Simulation summary

Calculations on BaPt3Au2 (space group P6/mmm) with r2SCAN meta-GGA yield a density of states at the Fermi energy including spin-orbit interaction of 0.63 per eV per atom.
Calculations on LaHfCo10 (space group Pmmm) with r2SCAN meta-GGA yield a density of states at the Fermi energy including spin-orbit interaction of 0.77 per eV per atom and a cohesion energy calculated with SO coupling of 4.70 eV/atom.
With r2SCAN meta-GGA, we obtain for W2Ni6Ru (space group C2/m) a density of states at the Fermi energy including spin-orbit interaction of 0.75 per eV per atom and a cohesion energy calculated with SO coupling of 5.39 eV/atom.
With r2SCAN meta-GGA, we obtain for Pt8Cu2In (space group C2/m) a density of states at the Fermi energy including spin-orbit interaction of 0.76 per eV per atom.
With r2SCAN meta-GGA, we obtain for YPt2CuSi2 (space group P-3m1) a density of states at the Fermi energy including spin-orbit interaction of 0.45 per eV per atom and a cohesion energy calculated with SO coupling of 5.48 eV/atom.
With r2SCAN meta-GGA, we obtain for Hf3FeSn (space group P2_1/m) a density of states at the Fermi energy including spin-orbit interaction of 0.72 per eV per atom.
With r2SCAN+rVV10, we obtain for Ca5Ag2Bi5 (space group C2/m) a density of states at the Fermi energy including spin-orbit interaction of 0.26 per eV per atom.
With r2SCAN meta-GGA, we obtain for Ni2PtSe4 (space group Fd-3m) a density of states at the Fermi energy including spin-orbit interaction of 0.49 per eV per atom.
With r2SCAN meta-GGA, we obtain for Mg3Rh3Sn (space group R-3m) a density of states at the Fermi energy including spin-orbit interaction of 0.15 per eV per atom.
Calculations on Th2Al7 (space group Pbam) with r2SCAN meta-GGA yield a density of states at the Fermi energy including spin-orbit interaction of 0.38 per eV per atom.
With r2SCAN meta-GGA, we obtain for NbSn3 (space group Imm2) a density of states at the Fermi energy including spin-orbit interaction of 0.40 per eV per atom.
Calculations on HfZr2C2 (space group Immm) with r2SCAN meta-GGA yield a density of states at the Fermi energy including spin-orbit interaction of 0.44 per eV per atom and a cohesion energy calculated with SO coupling of 7.32 eV/atom.
With r2SCAN meta-GGA, we obtain for Au8InSi2 (space group C2/m) a density of states at the Fermi energy including spin-orbit interaction of 0.28 per eV per atom.
With r2SCAN meta-GGA, we obtain for MnIr4Al5 (space group P4/mmm) a density of states at the Fermi energy including spin-orbit interaction of 0.18 per eV per atom and a cohesion energy calculated with SO coupling of 5.54 eV/atom.
With r2SCAN meta-GGA, we obtain for Ca2Ir2GaSi (space group P4mm) a density of states at the Fermi energy including spin-orbit interaction of 0.43 per eV per atom.
Calculations on Hf2Zr (space group Cmcm) with r2SCAN meta-GGA yield a density of states at the Fermi energy including spin-orbit interaction of 0.65 per eV per atom and a cohesion energy calculated with SO coupling of 5.87 eV/atom.
With r2SCAN meta-GGA, we obtain for ThMn2Si2 (space group I4/mmm) a density of states at the Fermi energy including spin-orbit interaction of 0.36 per eV per atom.
Calculations on TaNi3Al2 (space group P4/mmm) with r2SCAN meta-GGA yield a density of states at the Fermi energy including spin-orbit interaction of 0.65 per eV per atom and a cohesion energy calculated with SO coupling of 5.24 eV/atom.
Calculations on K3NpZr2Te6 (space group P-1) with r2SCAN+rVV10 yield a density of states at the Fermi energy including spin-orbit interaction of 0.29 per eV per atom.
Calculations on Sc3IBr7 (space group Cm) with r2SCAN+rVV10 yield a density of states at the Fermi energy including spin-orbit interaction of 0.40 per eV per atom.
Calculations on SrPdPtGe2 (space group P4/nmm) with r2SCAN meta-GGA yield a density of states at the Fermi energy including spin-orbit interaction of 0.43 per eV per atom.
Calculations on Hf4GaBi (space group I422) with r2SCAN meta-GGA yield a density of states at the Fermi energy including spin-orbit interaction of 0.33 per eV per atom.
Calculations on SrAuIn5 (space group P4/mmm) with r2SCAN meta-GGA yield a density of states at the Fermi energy including spin-orbit interaction of 0.42 per eV per atom.
Calculations on LaNiSn3 (space group I4mm) with r2SCAN meta-GGA yield a density of states at the Fermi energy including spin-orbit interaction of 0.27 per eV per atom.